First-principles data

| compound | space group | case | theory | result |
|---|---|---|---|---|
| Nb2MnFeIr2Al2 | P-4m2, #115 | -0.75% biaxial strain in the (001) plane | DFT-LDA | net spin moment 0.10 μ_B/atom |
| K2SrZnBi2 | Pmc21, #26 | - | r2SCAN+rVV10 | nearest-neighbour Zn–Bi distance 2.90 Å; nearest-neighbour K–Bi distance 3.37 Å; nearest-neighbour Sr–Bi distance 3.39 Å |